DFT results

When monoclinic Ga2PAs (space group Cm) is calculated with GFN1-xTB (tight binding), the volume of the unit cell (8 atoms) is 185.4 Å³.

We ran GGA-PBEsol on ScNbRu2 (space group Fm-3m) and found that its volume of the unit cell (16 atoms) is 248.9 Å³.

When rhombohedral Ta4GaTe3SeS4 (space group R3m) is calculated with GGA-PBEsol, the volume of the unit cell (hexagonal axes) is 904.5 Å³ and the number of formula units Z is 3.

We ran PET-OMAD-S+D3(BJ) (machine-learned potential) on alpha-tetrafluoromethane and found that its volume of the unit cell (20 atoms) is 296.3 Å³.

We ran r2SCAN+rVV10 on Rb2HfF6 (space group Fm-3m) and found that its volume of the unit cell (36 atoms) is 647.6 Å³ and its volume per atom is 17.99 Å³.

When Mg2Ni6C (space group Fm-3m) is calculated with r2SCAN meta-GGA, the volume of the unit cell (36 atoms) is 394.9 Å³.

We ran r2SCAN meta-GGA on LiY3SiS7 (space group P63) and found that its volume of the unit cell is 479.8 Å³ and its number of atoms in the cell is 24.

When hexagonal ScNbC2 (space group P6_3/mmc) is calculated with r2SCAN meta-GGA, the volume of the unit cell is 94.19 Å³ and the number of formula units Z is 2.